Task: estimate the HSE06 + spin-orbit coupling result for In0.5Al0.5As/AlAs0.5Sb0.5 on InP(001).
Answer: conduction band discontinuity ΔE_c (positive if higher in the second layer) 0.400 eV, valence band discontinuity ΔE_v (positive if higher in the first layer) -0.263 eV, calculated band gap of the first layer 1.43 eV and calculated band gap of the second layer 1.57 eV

Q: What does r2SCAN+rVV10 give for Ba5Sb2OS (space group No. 123) (remark: has imaginary modes; without LO-TO splitting)?
A: The highest Γ-point phonon frequency is 261 cm-1.

Q: What does optB88-vdW give for LaAgSb2 (space group No. 129)?
A: The enthalpy of formation is -0.75 eV/atom.

Task: estimate the r2SCAN+rVV10 result for Pt2Si3(0001) on top of Ca4Bi2O(001) (remark: this method failed a lab check: work of separation).
Answer: interface separation energy 1.47 J m-2